Simulation summary

crystal & symmetry & method & remark & result \\
\hline
Zn6In2N & Fm-3m & PET-OMat-S (machine-learned potential) & - & unit cell volume (36 atoms) 594.4 Å³ \\
BaOsGeO6 & P312 & MACE-MPA-0 (machine-learned potential) & - & unit cell volume 136.5 Å³; number of atoms in the cell 9 \\
Ir3Sn2Ge & P-62m & DFT-r2SCAN & - & unit cell volume (6 atoms) 114.1 Å³; volume per atom 19.02 Å³ \\
Ag3As & P63/mmc & DFT-PBEsol & - & unit-cell volume (8 atoms) 145.2 Å³; volume per atom 18.15 Å³ \\
TaNbRu2 & P2/m & DFT-PBEsol & - & volume of the unit cell 123.8 Å³; number of formula units Z 2 \\
CaSn2 & R-3m & WC & - & unit-cell volume (hexagonal axes) 278.1 Å³; number of atoms in the cell 9 \\
Ca2Sb2O7 & P21 & MACE-MPA-0 (machine-learned potential) & - & conventional cell volume 583.7 Å³; number of formula units Z 4 \\
CuC3N7H4 & P-1 & r2SCAN+rVV10 & - & unit cell volume (Z = 2) 325.5 Å³; volume per atom 10.85 Å³ \\
RbTlF2 & Amm2 & DFT-HSE06 & - & unit cell volume (Z = 2) 196.4 Å³; volume per atom 24.55 Å³ \\
MnCrO4 & P2/c & r2SCAN+U & - & unit-cell volume 124.0 Å³; number of formula units Z 2; volume per atom 10.33 Å³ \\
MgFeRhPt & F-43m & DFT-r2SCAN & - & unit cell volume 228.5 Å³; number of atoms in the cell 16 \\
half-Heusler NbFeSb & - & rVV10 & - & unit cell volume 216.5 Å³; number of atoms in the cell 12; volume per atom 18.04 Å³ \\
CsCl-type PdIn & - & r2SCAN+D3 & - & volume of the conventional unit cell (2 atoms) 34.26 Å³ \\
Li3TeH & Pm-3m & WC & - & unit cell volume 73.41 Å³; number of atoms in the cell 5 \\
Cs2Al2As2S & C2/m & TM & - & unit-cell volume (Z = 2) 401.2 Å³ \\
La2MgPd3P4 & P-4m2 & DFT-r2SCAN & - & unit cell volume (Z = 1) 186.5 Å³; volume per atom 18.65 Å³ \\
CrMn3As4 & P2/m & DFT-r2SCAN & - & unit cell volume 139.1 Å³; number of formula units Z 1 \\
HfFe2Ni3 & Imm2 & DFT-r2SCAN & - & conventional cell volume (Z = 2) 152.1 Å³; volume per atom 12.67 Å³ \\
BiSbSiO5 & Cm & DFT-PBEsol & - & unit-cell volume 436.4 Å³; number of formula units Z 4 \\
NbRh3In2 & P4/mmm & TM & - & conventional cell volume (Z = 1) 96.59 Å³ \\
Mg3Zr2Ga3 & Pmmm & DFT-r2SCAN & - & conventional cell volume 148.8 Å³; number of formula units Z 1 \\
Ni3AgCu2Bi2 & Pmm2 & SevenNet-0 (machine-learned potential) & - & conventional cell volume 133.0 Å³; number of formula units Z 1; volume per atom 16.63 Å³ \\
SmNi3Sn2 & P-62m & DFT-PBE & - & unit cell volume (18 atoms) 324.9 Å³ \\
BaSn2N2 & P-3m1 & r2SCAN+rVV10 & - & cell volume V 101.4 Å³; number of formula units Z 1 \\
P14S6 & P1 & r2SCAN+D4 & - & unit-cell volume (Z = 1) 477.2 Å³ \\
AgLiMnS2 & I-4m2 & DFT-PBEsol & not the ground state & unit-cell volume 169.4 Å³; number of formula units Z 2 \\
BaPd2Ga & Pmmn & SevenNet-l3i5 (machine-learned potential) & - & volume of the conventional unit cell 195.9 Å³; number of atoms in the cell 8 \\
Hf3AuN & Pm-3m & MS-PBEl & - & cell volume 83.42 Å³; number of formula units Z 1; volume per atom 16.68 Å³ \\
Ta4CoCu3Al4 & Amm2 & DFT-PBEsol & - & volume of the conventional unit cell 337.6 Å³; number of formula units Z 2 \\
Ba2NiF6 & P-3m1 & PET-OMat-S (machine-learned potential) & - & cell volume 134.8 Å³; number of formula units Z 1; volume per atom 14.98 Å³ \\
Zr2Al & I4/mcm & DFT-r2SCAN & - & cell volume V (12 atoms) 252.3 Å³; volume per atom 21.03 Å³ \\
Ag2NbAsO6 & R32 & MACE-MPA-0 (machine-learned potential) & doubtful: it relaxed to a cell whose proportions differ from the given one's by over 8% & cell volume V (hexagonal axes) 470.5 Å³; number of formula units Z 3 \\